* Pnma MoO3(100) grown on C2/m As2Te3(001): r2SCAN+rVV10 ideal work of separation 0.25 J/m2, minimum interfacial distance 2.86 angstrom, interface dipole potential 1.40 eV
* Cmcm Fe3Al2Si4(001) grown on I-42d CuGaTe2(103): r2SCAN+rVV10 (remark: this method failed a lab check: work of separation) ideal work of separation 2.13 J/m2
* spinel Rh2CuSe4: r2SCAN CIELAB lightness L* 72, colour parameter a* 1, CIELAB b* -9, CIE 1976 a,b chroma 9
* Sr2ZrTe4 (space group Pbam): r2SCAN+rVV10 conduction-band effective mass along c 0.23 mₑ, effective electron mass in the a direction 1.9 mₑ, electron effective mass me* along the b direction 7.4 mₑ
* Cu2Mg5Y (space group Immm): r2SCAN ε″ (interband, 0.5 eV) 73, ε″ (interband, 0.75 eV) 43, ε″ (interband, 1 eV) 25, ε″ (interband, 1.25 eV) 22, ε″ (interband, 1.5 eV) 17, ε″ (interband, 2 eV) 15
* MnCeSr2O6 (space group P21/c): r2SCAN+U energy above hull (E_hull) 47 meV/atom, density 5.76 g/cc
* In2BaO4 (space group P21/c), valence-band holes: r2SCAN + SOC absolute Seebeck coefficient S(T = 300 K) at doping level N = 1e+18 cm⁻³ 663 μV K⁻¹, absolute Seebeck coefficient S(T = 300 K) at doping level N = 1e+19 cm⁻³ 464 μV K⁻¹, absolute Seebeck coefficient S(T = 300 K) at doping level N = 1e+20 cm⁻³ 263 μV K⁻¹, absolute Seebeck coefficient S(T = 300 K) at doping level N = 1e+21 cm⁻³ 46 μV K⁻¹
* Pt12WMg3 (space group P4/mmm): SevenNet-l3i5 (machine-learned potential) heat of formation -0.5 eV per atom